{"compound": "triclinic NaAu(IO3)4", "space_group": "P1", "system": "vacancy on the Au sublattice, at the chemical potentials of the host's decomposition phases", "method": "r2SCAN with HSE06 band edges", "remark": "further charges may be stable", "midgap formation energy [eV]": 1.75}
{"compound": "half-Heusler TiCoSb", "space_group": "F-43m", "system": "interstitial H, in the growth that favours it most", "method": "r2SCAN with HSE06 band edges", "midgap formation energy [eV]": 1.32}
{"compound": "ScTiSbO6", "space_group": "P-31c", "system": "Ti vacancy, in the growth that favours it most", "method": "r2SCAN with HSE06 band edges", "midgap formation energy [eV]": 5.29}
{"compound": "tetragonal AgAl3As2Se2", "space_group": "P-4m2", "system": "F atom occupying a Se lattice site, at the allowed chemical potentials that minimize its formation energy", "method": "r2SCAN with HSE06 band edges", "midgap formation energy [eV]": 1.89}
{"compound": "triclinic Ca2(Se2O5)(SeO3)", "space_group": "P-1", "system": "F atom occupying an O lattice site, 2i site at (0.25, 0.07, 0.96), under the growth conditions most favorable for the defect", "method": "r2SCAN with HSE06 band edges", "midgap formation energy [eV]": 1.41}
{"compound": "trigonal HgCdTe2", "space_group": "P3m1", "system": "H interstitial, at the allowed chemical potentials that minimize its formation energy", "method": "r2SCAN+rVV10 with HSE06 band edges", "midgap formation energy [eV]": 1.38}
{"compound": "Al4CO4", "space_group": "Cmc21", "system": "interstitial C, in the growth that favours it most", "method": "r2SCAN with HSE06 band edges", "midgap formation energy [eV]": 4.05}
{"compound": "monoclinic SrAl4O7", "space_group": "C2/c", "system": "Sm atom occupying a Sr lattice site, at the allowed chemical potentials that minimize its formation energy", "method": "r2SCAN with HSE06 band edges", "remark": "further charges may be stable", "midgap formation energy [eV]": -0.85}
{"compound": "tetragonal HgBeS2", "space_group": "I-42d", "system": "vacancy on the Hg sublattice, at the allowed chemical potentials that minimize its formation energy", "method": "r2SCAN with HSE06 band edges", "remark": "further charges may be stable", "midgap formation energy [eV]": 1.03}
{"compound": "triclinic Tl2SiS3", "space_group": "P-1", "system": "H interstitial, at the allowed chemical potentials that minimize its formation energy", "method": "r2SCAN+rVV10 with HSE06 band edges", "midgap formation energy [eV]": 1.37}
{"compound": "hexagonal La3AgSiS7", "space_group": "P63", "system": "antisite Ag on the La sublattice, at the allowed chemical potentials that minimize its formation energy", "method": "r2SCAN with HSE06 band edges", "midgap formation energy [eV]": 0.99}
{"compound": "orthorhombic HfP2S6", "space_group": "Fdd2", "system": "Se atom occupying a S lattice site, Wyckoff position 16b at (0.01, 0.23, 0.17), most favourable chemical potential limit for the defect", "method": "r2SCAN+rVV10 with HSE06 band edges", "remark": "further charges may be stable", "midgap formation energy [eV]": -0.01}
{"compound": "tetragonal Al2SiTe", "space_group": "I-42d", "system": "antisite Te on the Si sublattice, at the allowed chemical potentials that minimize its formation energy", "method": "r2SCAN+rVV10 with HSE06 band edges", "remark": "further charges may be stable", "midgap formation energy [eV]": 0.61}
{"compound": "tetragonal TbBi2O4Br", "space_group": "P4/mmm", "system": "Zr atom occupying a Tb lattice site, at the allowed chemical potentials that minimize its formation energy", "method": "r2SCAN with HSE06 band edges", "midgap formation energy [eV]": -0.64}
{"compound": "bixbyite In2O3", "system": "K atom occupying an In lattice site, 8a site at x = 0, y = 0, z = 0, growth conditions giving the lowest defect formation energy", "method": "r2SCAN with HSE06 band edges", "midgap formation energy [eV]": 4.69}
{"compound": "monoclinic Ga2Se5", "space_group": "C2/m", "system": "vacancy on the Se sublattice, 4i site at (0.41, 0, 0.12), under the growth conditions most favorable for the defect", "method": "r2SCAN+rVV10 with HSE06 band edges", "remark": "By its imaginary polar vibration the perfect crystal would distort at 0 K, and these numbers are for the undistorted form", "midgap formation energy [eV]": 0.94}